Computed values

* SnV4O12 (C2), electrons: r²SCAN + spin-orbit coupling (remark: The electrons are so heavy that they may hop rather than move in bands, which the calculation assumes) thermopower S with 1e+18 carriers/cm³ at 300 K -744 uV/K, thermopower S with 1e+19 carriers/cm³ at 300 K -546 uV/K, thermopower S with 1e+20 carriers/cm³ at 300 K -348 uV/K, thermopower S with 1e+21 carriers/cm³ at 300 K -148 uV/K